Crystal & Symmetry & Method & Result \\
\hline
trigonal RbLiRhF$_{6}$ & P312 & DFT-PBEsol & unit cell volume 146.2 Å³; number of atoms in the cell 9 \\
rutile germanium dioxide & - & DFT-PBE & unit cell volume 59.50 Å³; number of atoms in the cell 6; volume per atom 9.916 Å³ \\
WC2 & P6222 & DFT-PBE & unit cell volume (9 atoms) 80.67 Å³ \\
cubic Hf$_{6}$SnSi & Pm$\bar{3}$ & DFT-PBEsol & unit cell volume (8 atoms) 159.7 Å³ \\
C8H6Br4 & P-1 & SevenNet-0+D3(BJ) (machine-learned potential) & unit cell volume 256.7 Å³; number of formula units Z 1 \\
cubic Zr$_{3}$Ag & Pm$\bar{3}$n & DFT-PBEsol & unit cell volume (8 atoms) 164.5 Å³ \\
rhombohedral Ga$_{5}$N$_{2}$PAs$_{2}$ & R3m & MACE-MPA-0 (machine-learned potential) & unit cell volume (hexagonal axes) 544.4 Å³; number of atoms in the cell 30 \\
ScSb2Se2S2Br & C2/m & rVV10 & unit cell volume 412.8 Å³; number of formula units Z 2 \\
stannite Ag$_{2}$ZnSiS$_{4}$ & - & r²SCAN+D3(BJ)-ATM & unit cell volume (16 atoms) 328.0 Å³ \\
rhombohedral TaNb$_{2}$W$_{4}$Ti & R$\bar{3}$m & DFT-PBEsol & unit cell volume (hexagonal axes) 390.1 Å³; number of atoms in the cell 24 \\
rhombohedral In$_{4}$Al$_{3}$As$_{4}$P$_{3}$ & R3m & MACE-MPA-0 (machine-learned potential) & unit cell volume (hexagonal axes) 1073 Å³; number of formula units Z 3 \\
orthorhombic CuIn$_{2}$GeO$_{6}$ & Pnma & r²SCAN+rVV10 & unit cell volume 455.2 Å³; number of atoms in the cell 40; volume per atom 11.38 Å³ \\
Ga3Al2P5 & R3m & GFN1-xTB (tight binding) & unit cell volume (hexagonal axes, 30 atoms) 661.1 Å³; volume per atom 22.04 Å³ \\
trigonal Sn$_{3}$C$_{2}$Ge & P3m1 & PET-OMAD-S (machine-learned potential) & unit cell volume (6 atoms) 116.6 Å³ \\
rhombohedral CdZnTe$_{2}$ & R3m & bond-order (force field) & unit cell volume (hexagonal axes, 12 atoms) 367.9 Å³; volume per atom 30.66 Å³ \\
GeSi2C3 & P63mc & SevenNet-0 (machine-learned potential) & unit cell volume (12 atoms) 132.9 Å³ \\